At the r2SCAN level, Sc4AsS2 in #63 shows an elastic stiffness C44 of 38.0 GPa, an elastic stiffness C55 of 51.9 GPa and an elastic stiffness C66 of 80.9 GPa.

At the rev-vdW-DF2 level, Th2S3 in Pnma shows a total magnetic moment per atom of 0.00 Bohr magnetons per atom.